DFT results

Calculations on SrAgGa3 in I4mm with PET-OMat-S (machine-learned potential) yield a unit-cell volume (Z = 2) of 222.6 Å³ and a volume per atom of 22.26 Å³. Calculations on CoTi2P2Cl2 in Cm, no. 8 with PET-OMat-S (machine-learned potential) yield a unit-cell volume (14 atoms) of 262.4 Å³. With GGA-PBEsol, we obtain for TaRuPd4 in F-43m a unit-cell volume of 363.9 Å³, a number of formula units Z of 4 and a volume per atom of 15.16 Å³. Calculations on Ta2W in I4/mmm, no. 139 with r²SCAN+SOC yield a unit-cell volume of 103.4 Å³, a number of formula units Z of 2 and a volume per atom of 17.23 Å³. Calculations on tetragonal SiS2 in I-42d with r2SCAN meta-GGA yield a unit-cell volume (Z = 4) of 268.2 Å³ and a volume per atom of 22.35 Å³. Calculations on VCrMn3 in Cmcm, no. 63 with r2SCAN meta-GGA yield a unit-cell volume of 282.0 Å³ and a number of atoms in the cell of 20. Calculations on NaCl-type YAs with MACE-MPA-0 (machine-learned potential) yield a unit-cell volume of 199.6 Å³ and a number of formula units Z of 4. With GGA-PBEsol, we obtain for CuGaTe2 in R3m, no. 160 a unit-cell volume (hexagonal axes, Z = 3) of 322.9 Å³ and a volume per atom of 26.91 Å³. With r²SCAN+D3(BJ), we obtain for WHf2ReS5Se3 in Pm, no. 6 a unit-cell volume of 248.6 Å³ and a number of formula units Z of 1. With r2SCAN meta-GGA, we obtain for FeRuRhGe in F-43m, no. 216 a unit-cell volume (16 atoms) of 214.1 Å³ and a volume per atom of 13.38 Å³. With GGA-PBE, we obtain for Li2SrNb2O7 in I4/mmm a unit-cell volume (24 atoms) of 290.5 Å³ and a volume per atom of 12.11 Å³. With r2SCAN meta-GGA, we obtain for Cu4CrFeSi2Se8 in Amm2, no. 38 a unit-cell volume (32 atoms) of 681.2 Å³. With SevenNet-0 (machine-learned potential), we obtain for LaAuSn in P63mc, no. 186 a unit-cell volume of 160.9 Å³ and a number of formula units Z of 2. With rev-vdW-DF2, we obtain for Ni2MnTe3 in P63/mmc, no. 194 a unit-cell volume (12 atoms) of 233.4 Å³. Calculations on In4AlGa3Sb8 in I-4m2, no. 119 with PET-MAD-S 1.6+D3(BJ) (machine-learned potential) yield a unit-cell volume of 1006 Å³ and a number of atoms in the cell of 32. Calculations on LiMgNiIn in F-43m, no. 216 with r2SCAN meta-GGA yield a unit-cell volume (Z = 4) of 249.4 Å³. Calculations on NiPtAgAl in P4mm with SevenNet-l3i5 (machine-learned potential) (remark: doubtful: it relaxed to a cell whose proportions differ from the given one's by over 8%) yield a unit-cell volume (4 atoms) of 58.62 Å³. With GGA-PBE, we obtain for YCo2B6 in Immm, no. 71 a unit-cell volume of 159.5 Å³ and a number of atoms in the cell of 18. Calculations on InAlSb2 in Cm, no. 8 with GGA-PBEsol yield a unit-cell volume of 198.4 Å³, a number of formula units Z of 2 and a volume per atom of 24.80 Å³. Calculations on Y2Co2RhSn in C2/m, no. 12 with GGA-PBEsol yield a unit-cell volume of 207.2 Å³ and a number of atoms in the cell of 12. With CHGNet 0.3.0 (machine-learned potential), we obtain for VCoGe in Pnma, no. 62 (remark: doubtful: it relaxed to a cell whose proportions differ from the given one's by over 8%) a unit-cell volume (12 atoms) of 155.6 Å³. Calculations on skutterudite NiSb3 with revPBE yield a unit-cell volume (32 atoms) of 806.0 Å³. With r2SCAN meta-GGA, we obtain for La2MnRuGe2 in P4/nmm, no. 129 a unit-cell volume of 269.2 Å³ and a number of formula units Z of 2. With r²SCANh, we obtain for chalcopyrite AgGaS2 a unit-cell volume of 343.7 Å³, a number of atoms in the cell of 16 and a volume per atom of 21.48 Å³.